Computed values

DFT (PBEsol) gives NiPdTi2Si4 (Pm, monoclinic) a volume of the unit cell (8 atoms) of 111.8 Å³. PET-OMAD-S (machine-learned potential) predicts that GaHf2Sb3 (P-4m2, tetragonal) has a volume of the unit cell (6 atoms) of 129.4 Å³ and a volume per atom of 21.57 Å³. DFT (PBE) gives ZrSiC2 (Cm, monoclinic) a volume of the unit cell (40 atoms) of 491.0 Å³ and a volume per atom of 12.27 Å³. DFT (r2SCAN) predicts that CsCl-type AlRh has a volume of the unit cell (Z = 1) of 26.40 Å³ and a volume per atom of 13.20 Å³. DFT (r2SCAN) predicts that Na3BiS4 (I-42m) has a volume of the unit cell (16 atoms) of 474.8 Å³. r²SCAN+U predicts that NpNi2Ba3O9 (P-3m1, trigonal) has a volume of the unit cell (Z = 1) of 202.8 Å³. DFT (r2SCAN) gives GaCuAu4 (Cmmm, orthorhombic) a volume of the unit cell of 193.4 Å³, a number of atoms in the cell of 12 and a volume per atom of 16.11 Å³. PET-MAD-S 1.6 (machine-learned potential) predicts that AlGa4P2As3 (Imm2, orthorhombic) has a volume of the unit cell of 435.8 Å³ and a number of formula units Z of 2. PET-OMat-S (machine-learned potential) predicts that Cr3B4 (Immm) has a volume of the unit cell of 112.0 Å³ and a number of formula units Z of 2. vdW-DF3-opt2 predicts that nevskite (BiSe) (P-3m1, trigonal) has a volume of the unit cell (Z = 6) of 356.9 Å³ and a volume per atom of 29.74 Å³. optB88-vdW predicts that Zr4Ge3Sn (P3m1, trigonal) has a volume of the unit cell of 180.9 Å³ and a number of atoms in the cell of 8. MACE-MPA-0 (machine-learned potential) predicts that Nb2Pd3 (Immm) has a volume of the unit cell (10 atoms) of 161.1 Å³.